Calculated properties

GeIr₄La₂P₃ [P4̄m2, No. 115] by r2SCAN meta-GGA => interband imaginary permittivity ε″ at 0.5 eV 39, interband imaginary permittivity ε″ at 0.75 eV 22, interband imaginary permittivity ε″ at 1 eV 18, interband imaginary permittivity ε″ at 1.25 eV 24, interband imaginary permittivity ε″ at 1.5 eV 21, interband imaginary permittivity ε″ at 2 eV 14
GaTh [Pnma, No. 62] by r2SCAN meta-GGA => interband imaginary permittivity ε″ at 3 eV 14, interband imaginary permittivity ε″ at 5 eV 7.8